DFT results

MS-B86bl predicts that a substitutional Bi impurity at the Se site (next to 3 Hf) in HfZrSe2Te2 [P-3m1] (substituted fraction x = 1/16) (remark: doubtful: it includes the strain energy of another functional's geometry) has a substitution energy of 2.49 eV. r²SCAN gives Ce3NbO4S3 [Pbam] a hole mass (along a) of 17 m_e. HSE predicts that zinc tungstate [I41/a] has a mean electron mass of 0.85 electron masses. r2SCAN+rVV10 predicts that Cs3Ge2S4 [C2/c] has a states at the Fermi level of 0.39 per eV per atom. r2SCAN with HSE06 band edges predicts that TaPd3 on top of InGaP2 (110) (remark: this method failed its lab check) has an electron barrier of 0.79 eV and a hole barrier of 0.95 eV. r²SCAN predicts that ZnFe5O8 [F-43m] has a volume of 10.6 Å³ per atom. EAM (force field) gives Ta4Au [Fmmm] (remark: doubtful: it relaxed to a cell whose proportions differ from the given one's by over 8%) a lowest optical phonon at the zone centre (negative if imaginary) of 29.81 cm⁻¹. HSE gives FrLi2I3 [P-4m2] a computed band gap of 4.89 eV. r²SCAN predicts that ScRuCuIn [Pmmm] has a computed band gap of 0.00 eV. r²SCAN predicts that a (110)-oriented AlTa7N8 surface [Fm-3m] (a half layer of Ta termination above 2 N) has a tensile surface stress averaged over directions of 2.8 N/m. r²SCAN predicts that a (311)-oriented Th5Rh2 surface [C2/c] has a work function of 3.31 eV. HSE06 with spin–orbit coupling gives electron transport in ZnSnAsP [Cc] a highest power factor over relaxation time (300 K) of 11 ×10¹⁰ W/(m K² s), a highest power factor over relaxation time (600 K) of 38 ×10¹⁰ W/(m K² s) and a highest power factor over relaxation time (900 K) of 78 ×10¹⁰ W/(m K² s). HSE predicts that a substitutional W impurity at the C site in 4H-silicon carbide (2b site (1/3, 2/3, 0.44)) (remark: further charges may be stable) has a transition level above valence band (+3/+2) of 0.58 eV, a transition level below conduction band (+3/+2) of 2.56 eV, a transition level above valence band (+2/+1) of 1.26 eV, a transition level below conduction band (+2/+1) of 1.88 eV, a transition level above valence band (+1/0) of 1.75 eV and a transition level below conduction band (+1/0) of 1.39 eV. Experiment gives SiC (4H, P63mc) a defect level below the conduction band of 1.45 eV (for W, deep donor (+/0), approximate optical photoionization threshold, photo-induced absorption threshold). r²SCAN predicts that K4MgP14 [P1] (spin-restricted) has a volume of 27.6 Å³ per atom. r²SCAN gives Ag3AuZn4 [I4/mmm] a width of hyperbolic range of 0.00 eV and a mean interband ε2 from 800 to 2500 nm of 7.9. r2SCAN+U gives PuTiF7 [P21] an other spins edge below the valence band top of 4.07 eV and an other spins edge above the conduction band bottom of 0.12 eV.